Simulation summary

hybrid DFT (HSE06) gives InGa3N3As (Cm) a volume of the unit cell (Z = 2) of 234.7 Å³ and a volume per atom of 14.67 Å³.
hybrid DFT (HSE06) gives MgZn2Te3 (Cc) a volume of the unit cell (24 atoms) of 733.2 Å³.
MACE-MPA-0 (machine-learned potential) predicts that Sc2GaSb (Cmcm) has a volume of the unit cell (Z = 4) of 369.2 Å³.
SevenNet-l3i5 (machine-learned potential) gives Sr2ThS4 (Cmmm) a volume of the unit cell (14 atoms) of 441.3 Å³ and a volume per atom of 31.52 Å³.
DFT (r2SCAN) gives YZrTi2Si2 (P4/nmm) a volume of the unit cell (Z = 2) of 229.7 Å³ and a volume per atom of 19.14 Å³.
DFT (r2SCAN) gives TiNi8Ga3 (Pmma) a volume of the unit cell (Z = 2) of 275.0 Å³.
hybrid DFT (HSE06) predicts that K2CuSb (Cmcm) has a volume of the unit cell (Z = 4) of 530.9 Å³.
rev-vdW-DF2 gives PtGe (R-3m) a volume of the unit cell (hexagonal axes) of 269.0 Å³ and a number of formula units Z of 6.
HSE06+D3 predicts that RhPCl2 (P3m1) has a volume of the unit cell of 80.07 Å³, a number of formula units Z of 1 and a volume per atom of 20.02 Å³.
DFT (r2SCAN) gives NdCr2B6 (Immm) a volume of the unit cell (18 atoms) of 171.4 Å³.
DFT (r2SCAN) predicts that Eu3S2F4 (I4/mmm) has a volume of the unit cell (Z = 2) of 307.8 Å³.
r²SCAN+U gives Fe9Ti3O16 (P1) a volume of the unit cell (28 atoms) of 308.8 Å³.
DFT (PBEsol) predicts that Ge3Si (R3m) has a volume of the unit cell (hexagonal axes) of 264.0 Å³ and a number of formula units Z of 3.
SOGGA gives Ge4SSe3 (Cmmm) a volume of the unit cell of 327.4 Å³ and a number of atoms in the cell of 16.
PET-OMAD-S+D3(BJ) (machine-learned potential) predicts that BaSrCa3Te5 (Cm) has a volume of the unit cell of 649.9 Å³ and a number of formula units Z of 2.
r²SCAN+rVV10 predicts that CoNi2Al2 (I4/mmm) has a volume of the unit cell of 111.8 Å³ and a number of atoms in the cell of 10.
DFT (PBEsol) gives hexagonal antiperovskite Ba3NSb a volume of the unit cell (10 atoms) of 316.9 Å³.
DFT (r2SCAN) gives Sr2MgGa3 (Fmmm) a volume of the unit cell of 1267 Å³ and a number of formula units Z of 8.
PET-OMat-S (machine-learned potential) gives Mg2CdBN3 (P63/mmc) a volume of the unit cell of 196.0 Å³, a number of atoms in the cell of 14 and a volume per atom of 14.00 Å³.
DFT (r2SCAN) gives Li6Pd2O7 (P-1) a volume of the unit cell (15 atoms) of 141.3 Å³.
HSEsol gives In4AlAs4Sb (R3m) a volume of the unit cell (hexagonal axes) of 831.9 Å³ and a number of formula units Z of 3.
r²SCAN+D3(BJ) gives Ti4MoWAl6 (C2/m) a volume of the unit cell of 368.3 Å³, a number of formula units Z of 2 and a volume per atom of 15.35 Å³.
r²SCAN+rVV10 gives Ta2W3Ge2Si8 (I4/mmm) a volume of the unit cell (Z = 2) of 421.5 Å³ and a volume per atom of 14.05 Å³.
rigid-ion Morse (force field) gives tetragonal SrTiO3 (I4/mcm) (remark: doubtful) a volume of the unit cell (Z = 4) of 241.4 Å³.
PET-OMat-S (machine-learned potential) gives AgCuSn (I4/mmm) a volume of the unit cell (12 atoms) of 225.9 Å³ and a volume per atom of 18.83 Å³.
HSE06+D3 predicts that C18H10Br2N2 (P21/c) has a volume of the unit cell (Z = 2) of 701.3 Å³.
DFT (PBE) predicts that Li2HfWO6 (R3) has a volume of the unit cell (hexagonal axes) of 327.4 Å³ and a number of formula units Z of 3.
DFT (r2SCAN) predicts that CoSbSe (P213) has a volume of the unit cell of 216.7 Å³, a number of atoms in the cell of 12 and a volume per atom of 18.06 Å³.
SevenNet-l3i5 (machine-learned potential) predicts that NbW (Cmmm) has a volume of the unit cell (4 atoms) of 68.27 Å³.
r²SCAN+rVV10 predicts that L12 MnNi3 has a volume of the unit cell (Z = 1) of 44.28 Å³.
DFT (PBEsol) predicts that Mg3PCl3 (Pm) has a volume of the unit cell of 190.1 Å³ and a number of atoms in the cell of 7.
DFT (r2SCAN) predicts that Na9Li4Fe3Zr3Ti5O27 (P1) has a volume of the unit cell of 561.5 Å³ and a number of atoms in the cell of 51.